Calculated properties

We ran r²SCAN+rVV10 on a dilute Y impurity in rhombohedral bismuth (remark: it replaces Bi) and found that its solution energy relative to the elemental solute is -0.83 eV, its heat of solution ΔH_sol at the solubility limit is 1.46 eV and its ΔV on adding the solute is -10.7 Å³ per solute atom.
We ran r²SCAN+rVV10 on zinc gallium telluride (ZnGa2Te4) in I-42m and found that its vibrational free energy F_vib at T = 50 K is 23 meV atom⁻¹, its vibrational free energy F_vib at T = 100 K is 16 meV atom⁻¹, its vibrational free energy F_vib at T = 200 K is -10 meV atom⁻¹, its vibrational free energy F_vib at T = 298 K is -47 meV atom⁻¹, its vibrational free energy F_vib at T = 600 K is -205 meV atom⁻¹ and its vibrational free energy F_vib at T = 1000 K is -475 meV atom⁻¹.
When PrTeI in Pmmn is calculated with r²SCAN+rVV10 (remark: 4f levels left out), the hull distance is 36 meV atom⁻¹, the mass per unit volume is 5.73 g/cm^3 and the formation enthalpy with spin-orbit coupling is -1.664 eV/atom.
When the (110) surface of C15 ZrCo2 in Fd-3m (ending in Co over ZrCo) is calculated with r²SCAN, the work function is 4.3 eV.
When Ge4Si5C3 in Pm (pressure: 12 GPa) is calculated with r²SCAN, the average volume per atom is 15 A^3/atom.
We ran r²SCAN with HSE06 band edges on H(i) in Cu2Al2TeS3 in C2 (under the most favorable growth conditions for the defect) and found that its formation energy at the VBM for charge state +1 is 0.87 eV, its formation energy at the VBM for charge state 0 is 1.73 eV and its formation energy at the VBM for charge state -1 is 2.94 eV.
When Pd2Pt2Sn intermetallic in C2/m is calculated with HSE, the calculated band gap is 0.0 eV.
We ran r²SCAN+rVV10 and r²SCAN on gallium(III) telluride (Ga2Te3) in Imm2 and found that its strongest infrared line wavenumber is 171 1/cm, its IR intensity of the most intense mode is 284 km/mol, its combined IR intensity of all vibrational modes is 823 km/mol and its maximum polar LO phonon wavenumber is 241 1/cm.
We ran r²SCAN on Hf2NbCo intermetallic in P4/mmm and found that its C_abs/V of a small sphere in water (400–700 nm) is 15 μm²/μm³ and its C_abs/V of a small sphere in water (700–1350 nm) is 4.2 μm²/μm³.
When I4/mmm TaNi2(110) on Fd-3m LaRu2(100) is calculated with r²SCAN+rVV10, the interface separation energy is 3.69 J/m², the minimum distance across the interface d_min is 2.31 Å and the contact potential difference Φ(TaNi2) − Φ(LaRu2) is 1.16 eV.
When orthorhombic I in Cmce is calculated with r²SCAN+rVV10 shifted to the HSE06 gap, the long-wavelength refractive index is 3.14, the high-frequency dielectric constant is 9.85, the real part of the complex refractive index at 589 nm is 5.34, the long-wavelength refractive-index anisotropy is 2.169, the birefringence Δn at 589 nm is 5.371 and the lowest photon energy with direct absorption coefficient α_dir ≥ 1 μm⁻¹ is 2.11 eV. Experimentally, it has a refractive index of 3.34 (at 1800 nm).
We ran r²SCAN+rVV10 with HSE06 band edges on a Zr3Te(100)/TlInSe2(211) Schottky contact (remark: this method failed a lab check: a barrier's change between two metals on one substrate) and found that its Schottky barrier height for holes is 0.74 eV.
We ran G0W0 with spin-orbit coupling on MgZn2Se3 in Imm2 and found that its calculated band gap is 3.1 eV.
We ran r²SCAN on a neutral Ga vacancy in Ca3Rh2Ga3 in Pnma (site 4c at 0.36 0.25 0.58, Ga-rich) and found that its E_form is 1.9 eV.
We ran r²SCAN on BaW2TeO9 in P21 and found that its elastic stiffness C11 is 87.5 GPa, its elastic stiffness C12 is 41.0 GPa, its elastic stiffness C13 is 31.7 GPa, its elastic stiffness C22 is 142 GPa, its elastic stiffness C23 is 50.3 GPa and its elastic stiffness C33 is 118 GPa.
We ran r²SCAN+D3(BJ) on the (0001) surface of TaRh3 intermetallic in P63/mmc (19.9 Å thin film) and found that its surface energy per unit area is 3.1 J/m².